According to DFT-r2SCAN, Ni3RhIr2 (space group No. 70) has an energy above hull of 11 meV/atom, a cohesive energy of 5.61 eV/atom, a states at Fermi level of 1.13 per eV per atom, an unenhanced Sommerfeld coefficient of 15.96 mJ/(mol K²), a density of 14.92 g/cm³ and a formation energy with spin-orbit coupling of -0.017 eV/atom.
According to DFT-r2SCAN, CrNiP2 (space group P63/mmc) has an energy above hull of 106 meV/atom, a cohesive energy of 4.16 eV/atom, a states at Fermi level of 0.40 per eV per atom, an unenhanced Sommerfeld coefficient of 3.76 mJ/(mol K²) and a density of 5.72 g/cm³.
At the DFT-r2SCAN level, Mg5Ga3 (space group Fmmm) shows an energy above hull of 67 meV/atom, a cohesive energy of 2.23 eV/atom, a states at Fermi level of 0.35 per eV per atom, an unenhanced Sommerfeld coefficient of 6.48 mJ/(mol K²) and a density of 3.55 g/cm³.
At the PBEsol+DMFT level, a Pd2NiTe6(10-10) slab (space group No. 162) (thickness t = 6.0 Å) shows an electronic heat capacity coefficient γ of 11.178 mJ/(mol K²).
At the DFT-r2SCAN level, CdGe2O5 (space group No. 2) shows an isochoric heat capacity (50 K) of 23.2 J/(mol K), an isochoric heat capacity (100 K) of 60.8 J/(mol K), an isochoric heat capacity (200 K) of 115.2 J/(mol K), an isochoric heat capacity (298 K) of 146.4 J/(mol K), an isochoric heat capacity (600 K) of 181.6 J/(mol K) and an isochoric heat capacity (1000 K) of 192.8 J/(mol K).
At the PBEsol+DMFT level, Ni4FeGa5 (space group No. 123) shows an electronic heat capacity coefficient γ of 13.14 mJ/(mol K²).
At the DFT-r2SCAN level, V3CoRu2 (space group P4/mmm) shows an energy above hull of 30 meV/atom, a cohesive energy of 5.49 eV/atom, a states at Fermi level of 0.84 per eV per atom, an unenhanced Sommerfeld coefficient of 11.82 mJ/(mol K²) and a density of 8.84 g/cm³.
At the PBEsol+DMFT level, RuIr7 (space group No. 225) shows an electronic heat capacity coefficient γ of 16.760 mJ/(mol K²).